Task: estimate the DFT (PBEsol) result for tetragonal BaLa2S4 in #122.
Answer: calculated largest Eg near the Fermi energy 1.933 eV and calculated electronic gap between occupied and empty levels 1.933 eV

Q: What does r2SCAN + spin-orbit coupling give for hole-type charge carriers in monoclinic KAlP4O12 in #12 (remark: The holes are so heavy that they may hop rather than move in bands, which the calculation assumes)?
A: The thermoelectric power at 900 K and a carrier density of 1e+18 cm⁻³ is 776 μV K⁻¹, the thermoelectric power at 900 K and a carrier density of 1e+19 cm⁻³ is 578 μV K⁻¹, the thermoelectric power at 900 K and a carrier density of 1e+20 cm⁻³ is 379 μV K⁻¹ and the thermoelectric power at 900 K and a carrier density of 1e+21 cm⁻³ is 180 μV K⁻¹.